Computed values

| Formula | Space group | Theory | Result |
|---|---|---|---|
| La4Ir2S | C2/m, #12 | r2SCAN | product of resistivity and electron mean free path along the least favourable axis 88.3 ×10⁻¹⁶ Ω m² |
| Ni7AlAs2Te2 | I4/mmm, #139 | r2SCAN | product of resistivity and electron mean free path along the least favourable axis 76.4 ×10⁻¹⁶ Ω m² |
| YAgAl3 | I4mm | r2SCAN | product of resistivity and electron mean free path along the least favourable axis 59.6 ×10⁻¹⁶ Ω m² |
| Cr5CoIr6 | Immm, #71 | r2SCAN | product of resistivity and electron mean free path along the least favourable axis 20.3 ×10⁻¹⁶ Ω m² |
| SrMgAu2Si | I-4m2 | r2SCAN | product of resistivity and electron mean free path along the least favourable axis 20.0 ×10⁻¹⁶ Ω m² |
| Zr2AuP | R-3m | r2SCAN | product of resistivity and electron mean free path along the least favourable axis 24.5 ×10⁻¹⁶ Ω m² |
| Ba2Ga5Al3 | P-4m2, #115 | r2SCAN | product of resistivity and electron mean free path along the least favourable axis 66.4 ×10⁻¹⁶ Ω m² |
| Y2CoRu3Si4 | P-4m2 | r2SCAN | product of resistivity and electron mean free path along the least favourable axis 15.7 ×10⁻¹⁶ Ω m² |
| CaAgSi2 | Pnma, #62 | r2SCAN | product of resistivity and electron mean free path along the least favourable axis 44.4 ×10⁻¹⁶ Ω m² |
| ZrBi | Cmcm, #63 | r2SCAN | product of resistivity and electron mean free path along the least favourable axis 39.4 ×10⁻¹⁶ Ω m² |
| Sr2Ca3Sb3 | P63/mcm | r²SCAN+rVV10 | product of resistivity and electron mean free path along the least favourable axis 452 ×10⁻¹⁶ Ω m²; charge-current spin polarization Pj 14 % |
| La3RuN | Pnma | r2SCAN | product of resistivity and electron mean free path along the least favourable axis 46.6 ×10⁻¹⁶ Ω m² |
| BaYTe2 | R-3m | r²SCAN+rVV10 | product of resistivity and electron mean free path along the least favourable axis 26.2 ×10⁻¹⁶ Ω m² |
| Sc3IrPd2 | P4/mmm, #123 | r2SCAN | product of resistivity and electron mean free path along the least favourable axis 12.7 ×10⁻¹⁶ Ω m² |
| Pd2Zn3In | P6/mmm, #191 | r2SCAN | product of resistivity and electron mean free path along the least favourable axis 11.1 ×10⁻¹⁶ Ω m² |
| BaCaN | R3m, #160 | r²SCAN+rVV10 | product of resistivity and electron mean free path along the least favourable axis 202 ×10⁻¹⁶ Ω m² |
| Th2RuSe | R-3m, #166 | r²SCAN+rVV10 | product of resistivity and electron mean free path along the least favourable axis 145 ×10⁻¹⁶ Ω m² |
| ThRhP | P63/mmc, #194 | r2SCAN | product of resistivity and electron mean free path along the least favourable axis 53.2 ×10⁻¹⁶ Ω m² |
| SrPd2Ag4 | I4/mmm, #139 | r2SCAN | product of resistivity and electron mean free path along the least favourable axis 24.8 ×10⁻¹⁶ Ω m² |
| Cr3RhB3 | Cmcm, #63 | r2SCAN | product of resistivity and electron mean free path along the least favourable axis 93.6 ×10⁻¹⁶ Ω m² |
| Sr4RhTi3O12 | C2/m, #12 | r2SCAN | product of resistivity and electron mean free path along the least favourable axis 94.4 ×10⁻¹⁶ Ω m²; charge-current spin polarization Pj -100 % |
| Sc2Ir5InSi2 | P4/mbm, #127 | r2SCAN | product of resistivity and electron mean free path along the least favourable axis 105 ×10⁻¹⁶ Ω m² |
| Ta3AsTe3 | P63/m, #176 | r2SCAN | product of resistivity and electron mean free path along the least favourable axis 87.7 ×10⁻¹⁶ Ω m² |
| Sc4RhAg2In | R-3m, #166 | r2SCAN | product of resistivity and electron mean free path along the least favourable axis 17.4 ×10⁻¹⁶ Ω m² |